Within HSE06, Sr2Pd3Sn (#166) is found to have a computed band gap of 0.00 eV.
Within HSE06, SrGa2(SeO3)4 (#2) is found to have a computed least direct gap of 5.72 eV and a computed band gap with spin-orbit coupling of 5.69 eV.
Within HSE06+SOC, electrons in K4GeO4 (P-1) is found to have a Seebeck coefficient at 600 K (doping 1e+18 per cm³) of -483 μV/K, a Seebeck coefficient at 600 K (doping 1e+19 per cm³) of -288 μV/K and a Seebeck coefficient at 600 K (doping 1e+20 per cm³) of -117 μV/K.
Within r²SCAN, the CoZn/a-HfSiO4 interface (remark: a learned potential made the glass) is found to have a work function of the parted electrode of 4.092 eV and a unrelaxed work of separation of 0.544 J/m².
Within r2SCAN+rVV10, NaCuCl3 (P-1) is found to have an energy above hull of 36 meV/atom, a cohesive energy of 3.15 eV/atom and a density of 2.86 g/cm³.
Within r2SCAN+rVV10 on a learned potential's paths, V_{Hg} migration in coloradoite (HgTe) (path: the easiest) is found to have a migration barrier of 0.95 eV.
Within r²SCAN, CaAg2Au4Ge (#166) is found to have a unscreened plasma energy of free electrons of 5.32 eV, a least unscreened plasma energy over polarisations of 5.13 eV, a lowest plasmon of 11.21 eV, a plasmonic quality −ε1/ε2 at 633 nm of 0.71, a sunlight absorbed by an opaque piece of 30 % and a daylight through a 10 nm film of 21 %.
Within r²SCAN, the (10-14) surface of Sc2CO (R-3m) is found to have an adsorption energy of whole NH3 in r2SCAN of -0.78 eV.
Ca2ZnN (#63) was studied in r²SCAN, where its interband ε2 (0.5 eV) equals 3.8, its interband ε2 (0.75 eV) equals 16, its interband ε2 (1 eV) equals 13, its interband ε2 (1.25 eV) equals 6.9, its interband ε2 (1.5 eV) equals 6.6 and its interband ε2 (2 eV) equals 11.
Within r2SCAN, corrected for spin-orbit coupling, langasite-type Sr3Ga3TaSi2O14 is found to have an energy of formation of -2.92 eV/atom.
The V_{Na} defect in Na6MgS4 (#186) (Wyckoff position 6c at (0.47, 0.53, 0.33)) was studied in r2SCAN with HSE06 band edges (remark: further charges may be stable), where its zero phonon line (electron capture at charge 0) equals 2.47 eV, its relaxation energy (electron capture at charge 0) equals 0.95 eV, its mean phonon energy (electron capture at charge 0) equals 27 meV, its lower bound on the Huang Rhys factor (electron capture at charge 0) equals 35.1, its classical barrier to nonradiative capture (electron capture at charge 0) equals 0.60 eV and its emission peak if radiative (electron capture at charge 0) equals 1.52 eV.
Within r2SCAN+SOC, NaLiMn2F6 (#146) is found to have a magnetic anisotropy constant of -0.024 MJ/m³ and a magnetic anisotropy energy of -0.0090 meV per magnetic atom.